Simulation summary

crystal	symmetry	theory	reflectance at 450 nm [%]	reflectance at 550 nm [%]	reflectance at 633 nm [%]	reflectance at 650 nm [%]
Ba2Pd	Pnnm, no. 58	r2SCAN	28	47	59	60
SrPt4Tl	F-43m, no. 216	r2SCAN	57	59	58	56
LaPdPt	Cmcm, no. 63	r2SCAN	49	46	49	50
Cs3In2I5Br2	I4/mmm, no. 139	r²SCAN+rVV10	11	11	7	7
Ni3Sn	P63/mmc	r2SCAN	46	59	60	60
Zr2Pd2CuAgIn2	P-4m2, no. 115	r2SCAN	38	39	47	49
Mg2VIr3	Cmmm	r2SCAN	61	58	57	57
Ca3ZrZn4	P4/mmm, no. 123	r2SCAN	48	48	55	57
Mg2Pd3Cu3	Pmmm, no. 47	r2SCAN	58	64	65	65
PdCu2Zn	I-4m2, no. 119	r2SCAN	57	63	70	70
Sn3Se2S	P-3m1, no. 164	r²SCAN+rVV10	67	61	59	59
AgAu6Sn	Amm2	r2SCAN	56	73	79	80
LiSn2SeS3	R-3m, no. 166	r2SCAN	28	25	21	20
NiSe2Br	C2/m, no. 12	r²SCAN+rVV10	43	46	49	50
La2Ir3AuGe4	P-4m2, no. 115	r2SCAN	39	43	48	49
YPdIn4	Cmcm, no. 63	r2SCAN	63	66	65	64
La4Bi2PTe	P2/m	r²SCAN+rVV10	37	35	32	32
Pt2Ge3	R-3c	r2SCAN	51	57	56	56
NbFeRu2	Fm-3m, no. 225	r2SCAN	62	54	53	54
LaAu2GaSi	P4/nmm, no. 129	r2SCAN	49	50	48	48
ordered Hf3In0.5Al0.5	P4/mmm, no. 123	r2SCAN	54	59	62	61
Sm2Cu2In	P4/mbm, no. 127	r2SCAN	46	46	50	51
NbCo4Ir	F-43m	r2SCAN	57	56	58	59
MgGe2	R-3m	r2SCAN	50	47	43	43